Task: estimate the rev-vdW-DF2 result for a sheet of NbS2H (two layers, turned 180°, S over S).
Answer: interlayer binding energy Eb of the two sheets 0.229 J m⁻²